Formula, Symmetry, Functional, Result
C8H4O8Pb2, No. 2, HSE, calculated energy band gap 4.99 eV
RbInI2, No. 166, r2SCAN+rVV10, ΔE_hull 46 meV atom⁻¹; cohesive energy per atom 2.67 eV per atom; density ρ 4.18 g/cc; spin-orbit-corrected formation energy per atom -1.054 eV per atom